DFT results

We ran r²SCAN on Zr₄AlGeC₂ in P6̄m2 and found that its R at λ = 450 nm is 45 %, its R at λ = 550 nm is 46 %, its R at λ = 633 nm is 48 % and its R at λ = 650 nm is 49 %.
We ran r²SCAN on EuLuCuS₃ in Cmcm and found that its electric field gradient V_zz at Eu is 4.96 ×10²¹ V/m², its asymmetry parameter of the electric field gradient at Eu is 0.97, its abs(C_Q) for Eu is 108 MHz, its position of the highest-frequency peak in the europium NQR spectrum is 28.8 MHz, its electric field gradient V_zz at Lu is -2.79 ×10²¹ V/m² and its asymmetry parameter of the electric field gradient at Lu is 0.82.